{"compound": "monoclinic B2S2O9", "space_group": "C2", "method": "r2SCAN+rVV10", "min. optical phonon freq. [1/cm]": 101, "highest Γ-point phonon frequency including LO–TO splitting [1/cm]": 1456, "total hyperbolic bandwidth [1/cm]": 638, "lowest polar phonon frequency [1/cm]": 556}
{"compound": "montroydite (mercuric oxide)", "space_group": "Pnma", "method": "r2SCAN+rVV10", "min. optical phonon freq. [1/cm]": 37, "highest Γ-point phonon frequency including LO–TO splitting [1/cm]": 664, "total hyperbolic bandwidth [1/cm]": 273}
{"compound": "rhombohedral InLi3Te2I2", "space_group": "R-3m", "method": "r2SCAN+rVV10", "min. optical phonon freq. [1/cm]": 34, "highest Γ-point phonon frequency including LO–TO splitting [1/cm]": 308}
{"compound": "monoclinic NaSbS2", "space_group": "C2/c", "method": "r2SCAN+rVV10", "min. optical phonon freq. [1/cm]": 58, "highest Γ-point phonon frequency including LO–TO splitting [1/cm]": 338, "frequency ω for in-phase motion of sodium and its periodic copies [1/cm]": 152}
{"compound": "monoclinic NbTlCl6", "space_group": "C2/c", "method": "r2SCAN+rVV10", "min. optical phonon freq. [1/cm]": 21, "highest Γ-point phonon frequency including LO–TO splitting [1/cm]": 383}
{"compound": "KNaCl2", "space_group": "P4/mmm", "method": "r2SCAN+rVV10", "min. optical phonon freq. [1/cm]": 63, "highest Γ-point phonon frequency including LO–TO splitting [1/cm]": 255, "frequency ω for in-phase motion of sodium and its periodic copies [1/cm]": 109}
{"compound": "trigonal SnNaP", "space_group": "P3m1", "method": "r2SCAN+rVV10", "min. optical phonon freq. [1/cm]": 109, "highest Γ-point phonon frequency including LO–TO splitting [1/cm]": 327, "frequency ω for in-phase motion of sodium and its periodic copies [1/cm]": 131}
{"compound": "hexagonal InGaO3", "space_group": "P63/mmc", "method": "r2SCAN+rVV10", "min. optical phonon freq. [1/cm]": 87, "highest Γ-point phonon frequency including LO–TO splitting [1/cm]": 681, "total hyperbolic bandwidth [1/cm]": 170}
{"compound": "orthorhombic BiSeI (bismuth selenoiodide)", "space_group": "Pmmn", "method": "r2SCAN+rVV10", "min. optical phonon freq. [1/cm]": 9, "highest Γ-point phonon frequency including LO–TO splitting [1/cm]": 163}
{"compound": "CsNa2P", "space_group": "Fm-3m", "method": "r2SCAN+rVV10", "min. optical phonon freq. [1/cm]": 96, "highest Γ-point phonon frequency including LO–TO splitting [1/cm]": 213, "frequency ω for in-phase motion of sodium and its periodic copies [1/cm]": 135}
{"compound": "monoclinic MoTaNaO6", "space_group": "Cm", "method": "r2SCAN+rVV10", "min. optical phonon freq. [1/cm]": 79, "highest Γ-point phonon frequency including LO–TO splitting [1/cm]": 986, "total hyperbolic bandwidth [1/cm]": 637, "lowest polar phonon frequency [1/cm]": 79}
{"compound": "Pb4HgTe5", "space_group": "P3m1", "method": "r2SCAN+rVV10", "min. optical phonon freq. [1/cm]": 14, "highest Γ-point phonon frequency including LO–TO splitting [1/cm]": 159}
{"compound": "monoclinic BiScPo3", "space_group": "C2/m", "method": "r2SCAN+rVV10", "min. optical phonon freq. [1/cm]": 31, "highest Γ-point phonon frequency including LO–TO splitting [1/cm]": 208}
{"compound": "orthorhombic BiSeCl (bismuth selenochloride)", "space_group": "Pnma", "method": "r2SCAN+rVV10", "min. optical phonon freq. [1/cm]": 28, "highest Γ-point phonon frequency including LO–TO splitting [1/cm]": 219}
{"compound": "trigonal Li2TeCl6", "space_group": "P-31m", "method": "r2SCAN+rVV10", "min. optical phonon freq. [1/cm]": 85, "lowest polar phonon frequency [1/cm]": 109, "spectral width with ε′ < 0 between 30 and 330 cm⁻¹ [1/cm]": 152}
{"compound": "rhombohedral OsV3Si4", "space_group": "R3", "method": "r²SCAN", "min. optical phonon freq. [1/cm]": 152, "maximum zone-center phonon frequency without the nonanalytic correction [1/cm]": 493, "root-mean-square vibrational frequency [1/cm]": 291}
{"compound": "Ga2O3", "space_group": "R3m", "method": "r2SCAN+rVV10", "min. optical phonon freq. [1/cm]": 131, "highest Γ-point phonon frequency including LO–TO splitting [1/cm]": 810, "total hyperbolic bandwidth [1/cm]": 442}
{"compound": "hexagonal SbCl5 (antimony pentachloride)", "space_group": "P63/mmc", "method": "r2SCAN+D4", "min. optical phonon freq. [1/cm]": -13, "highest Γ-point phonon frequency including LO–TO splitting [1/cm]": 401}